| crystal | space group | functional | energy above the convex hull [meV atom⁻¹] | E_coh [eV atom⁻¹] | density of states at the Fermi level [per eV per atom] | Sommerfeld parameter γ from the bare DOS at EF [mJ/(mol K²)] | D_calc [g/cm^3] | formation energy E_f calculated with spin–orbit coupling (SOC) [eV atom⁻¹] |
|---|---|---|---|---|---|---|---|---|
| BCaPd2Pt | P4mm, No. 99 | r2SCAN meta-GGA | 37 | 5.10 | 0.27 | 3.15 | 9.73 | -0.652 |